First-principles data

formula & symmetry & method & result \\
\hline
Al$_{16}$Mg$_{13}$ & I$\bar{4}$3m, cubic & r2SCAN & unit cell volume (58 atoms) 1112 Å³; volume per atom 19.17 Å³ \\
chalcopyrite CdP$_{2}$Sn & I$\bar{4}$2d, tetragonal & PBEsol & unit cell volume (Z = 4) 400.8 Å³ \\
ordered Bi$_{2}$Te$_{2.5}$S$_{0.5}$ & R$\bar{3}$m, rhombohedral & r2SCAN+rVV10 & unit cell volume (hexagonal axes) 1003 Å³; number of atoms in the cell 30; volume per atom 33.44 Å³ \\
Mg$_{2}$Ni$_{3}$O$_{6}$Zn & C2/m, monoclinic & r2SCAN & unit cell volume (Z = 2) 221.0 Å³; volume per atom 9.210 Å³ \\
Si$_{2}$Sn & Imm2, orthorhombic & LDA & unit cell volume 285.9 Å³; number of formula units Z 4 \\
AuGaZr & F$\bar{4}$3m, cubic & LDA & unit cell volume (12 atoms) 235.5 Å³; volume per atom 19.63 Å³ \\
GeV$_{6}$W$_{5}$ & Immm, orthorhombic & r2SCAN & unit cell volume 344.2 Å³; number of formula units Z 2 \\
TaCu & R-3m & PBEsol & unit cell volume (hexagonal axes) 90.38 Å³; number of atoms in the cell 6 \\